Simulation summary

## HfCo₃Al₂ in P6/mmm
DFT (PBE) results
cell volume V (Z = 1): 82.02 Å³
volume per atom: 13.67 Å³

## Ba₃W₂O₉ in R3̄c
DFT (r2SCAN) results
cell volume V (hexagonal axes, 84 atoms): 1252 Å³

## distorted inverse spinel lithium copper vanadate
PBE+U results
cell volume V: 301.0 Å³
number of atoms in the cell: 28

## Ba6NiAu in P-31c
DFT (PBEsol) results
cell volume V (Z = 2): 750.8 Å³

## Fe₄O₅ in Cmcm
r²SCANh results
cell volume V (36 atoms): 351.0 Å³
volume per atom: 9.750 Å³

## Ag₂SiTe₃ in Imm2
r²SCAN+rVV10 results
cell volume V: 359.3 Å³
number of formula units Z: 2
volume per atom: 29.94 Å³

## KLi₂YCl₆ in R3
r²SCAN+rVV10 results
cell volume V (hexagonal axes): 720.6 Å³
number of atoms in the cell: 30

## Cs₂FeVS₄ in F222
r²SCAN+rVV10 results
cell volume V: 1992 Å³
number of atoms in the cell: 64

## Mg₆GeO₈ in Cmmm
hybrid DFT (HSE06) results
cell volume V: 878.4 Å³
number of atoms in the cell: 90

## TaNb₂W₈ in C2/m
DFT (PBEsol) results
cell volume V (22 atoms): 354.3 Å³
volume per atom: 16.10 Å³

## Ti₈Pt₈Si₇Sb in F4̄3m
DFT (r2SCAN) results
cell volume V: 1653 Å³
number of atoms in the cell: 96

## TaPO5 in P4/nmm
DFT (PBEsol) results
cell volume V: 166.6 Å³
number of formula units Z: 2

## NbPtIn in F4̄3m
SCAN results
cell volume V (Z = 4): 236.0 Å³

## CaCdI4 in P2/m
r²SCAN+rVV10 results
cell volume V (6 atoms): 228.0 Å³
volume per atom: 38.00 Å³

## nickelous sulfate (NiSO₄) in Cmcm
DFT (PBE) results
cell volume V (Z = 4): 266.9 Å³

## K₆BaTh₆F₃₀ in R3̄
DFT (r2SCAN) results
cell volume V (hexagonal axes, Z = 3): 2107 Å³